formula & symmetry & theory & direct absorption onset at α = 10 μm⁻¹ [eV] & α$_{dir}$(589 nm) [per μm] & theoretical maximum power conversion efficiency of a 0.5 μm thick solar cell from direct absorption [%] \\
\hline
Ga$_3$Li$_4$Si$_3$O$_{12}$Br sodalite & - & r²SCAN shifted to the HSE06 gap & 7.14 & 0.00 & 0.0 \\
Pb4P6N12S & I-43m & r²SCAN shifted to the HSE06 gap & 4.08 & 0.00 & 1.0 \\